{"formula": "HfGeTe", "sg": "P4/nmm", "xc": "r2SCAN meta-GGA", "net magnetic moment [μB per formula unit]": 0.00}
{"formula": "UO2F2 (uranyl fluoride)", "sg": "R-3m", "xc": "r²SCAN+D4", "magnetic moment [μB/formula unit]": 0.00}
{"formula": "Li5GaO4", "sg": "Pmmn", "xc": "r2SCAN meta-GGA", "magnetic moment per formula unit [μB]": 0.00}
{"formula": "Cu3SeS2", "sg": "P-3m1", "xc": "r2SCAN meta-GGA", "magnetic moment [μB/formula unit]": 0.00}
{"formula": "Cr-Ir-Rh compound CrIr2Rh", "sg": "I4/mmm", "xc": "DFT (PBEsol)", "remark": "another spin order may be lower", "magnetic moment per formula unit [μB]": 0.93}
{"formula": "Co-Ir-Al compound CoIr5Al6", "sg": "Cmmm", "xc": "r2SCAN meta-GGA", "total spin moment [μB/formula unit]": 0.73}
{"formula": "cubic nickel oxide", "xc": "DFT (PBEsol)", "remark": "not the ground state; doubtful", "total spin moment [μB per formula unit]": 1.43}
{"formula": "Co-Ga compound Co3Ga", "sg": "Fm-3m", "xc": "LAK", "magnetic moment [μB per formula unit]": 5.33}
{"formula": "Mn2NiPd", "sg": "P4/mmm", "xc": "DFT (PBE)", "net moment [μB/formula unit]": 0.00}
{"formula": "Li2ReBr4Cl2", "sg": "P-1", "xc": "optB86b-vdW", "remark": "not the ground state", "total magnetic moment [μB per formula unit]": 3.00}
{"formula": "Lu2PtN2", "sg": "I4/mmm", "xc": "r2SCAN meta-GGA", "magnetic moment per formula unit [μB]": 0.00}
{"formula": "copper cadmium titanium oxide (Cu3CdTi4O12)", "sg": "Im-3", "xc": "HSE06 hybrid DFT", "remark": "in its own antiferromagnetic order", "total spin moment per formula unit [μB]": 0.00}
{"formula": "La-Co-In compound La8Co2In3", "sg": "Pmn2_1", "xc": "r2SCAN meta-GGA", "magnetic moment per formula unit [μB]": 0.00}
{"formula": "RaBa3Ta2O9", "sg": "P63/m", "xc": "r²SCAN+rVV10", "total spin moment per formula unit [μB]": 0.00}
{"formula": "NiBe2", "sg": "Fd-3m", "xc": "DFT (PBEsol)", "net moment [μB/formula unit]": 0.00}
{"formula": "plutonium cobalt carbide (PuCo3C)", "sg": "Pm-3m", "xc": "DFT-LDA", "remark": "another spin order may be lower", "total magnetic moment [μB per formula unit]": 4.79}
{"formula": "iron ruthenium silver oxide (FeRuAg2O8)", "sg": "I-4", "xc": "HSE06 hybrid DFT", "remark": "another spin order may be lower", "magnetic moment [μB/formula unit]": 2.00}
{"formula": "zirconium tin germanide (ZrSnGe)", "sg": "Cmcm", "xc": "DFT (PBEsol)", "net moment per formula unit [μB]": 0.00}
{"formula": "strontium chromium oxide (SrCr10O15)", "sg": "Cmce", "xc": "r²SCAN+U", "total magnetic moment [μB per formula unit]": 0.00}
{"formula": "Ti-W-Co-Cu compound TiWCoCu", "sg": "Pm", "xc": "EV93", "remark": "another spin order may be lower", "magnetic moment per formula unit [μB]": 0.63}
{"formula": "vanadium iron fluoride (VFeF6)", "sg": "R-3", "xc": "HSE06 hybrid DFT", "total magnetic moment [μB per formula unit]": 3.00}
{"formula": "Pb2SbVO6", "sg": "Pmm2", "xc": "HSE06 hybrid DFT", "remark": "another spin order may be lower", "net magnetic moment [μB/formula unit]": 1.24}
{"formula": "Cs2ZrCl6 (cesium zirconium chloride)", "sg": "Fm-3m", "xc": "r²SCAN+rVV10", "magnetic moment [μB per formula unit]": 0.00}
{"formula": "CsNaSbCl6", "sg": "P312", "xc": "r²SCAN+rVV10", "net magnetic moment [μB/formula unit]": 0.00}
{"formula": "cobalt aluminum silicide (CoAlSi)", "sg": "I4/mmm", "xc": "r2SCAN meta-GGA", "net magnetic moment per f.u. [μ_B]": 0.00}
{"formula": "ZrTaS4", "sg": "P2/m", "xc": "rev-vdW-DF2", "net magnetic moment per f.u. [μ_B]": 0.00}
{"formula": "YPaAs2", "sg": "I41/amd", "xc": "r2SCAN meta-GGA", "remark": "the magnetic order is undecided", "total spin moment [μB per formula unit]": 0.94}
{"formula": "yttrium cobalt boride (YCo4B4)", "sg": "P4_2/nmc", "xc": "DFT (PBE)", "total magnetization [μB per formula unit]": 0.00}
{"formula": "CsLi5Te2Cl2", "sg": "C222", "xc": "DFT (PBE)", "net moment per formula unit [μB]": 0.00}
{"formula": "lithium cadmium chloride (LiCdCl3)", "sg": "P2_1/m", "xc": "r2SCAN meta-GGA", "total spin moment per formula unit [μB]": 0.00}
{"formula": "Mn-Cu-Zn compound MnCu4Zn", "sg": "C2/m", "xc": "r2SCAN meta-GGA", "total magnetic moment [μB/formula unit]": 0.00}
{"formula": "iron tantalum selenide (Fe3TaSe5)", "sg": "P2_1/m", "xc": "r²SCAN+rVV10", "total spin moment [μB per formula unit]": 0.00}